DFT results

| crystal | space group | system | functional | computed band gap [eV] |
|---|---|---|---|---|
| ZrV2Al2 | P4/mbm | with the lattice vectors of ZrTi2Al2 | DFT-PBEsol | 0.0 |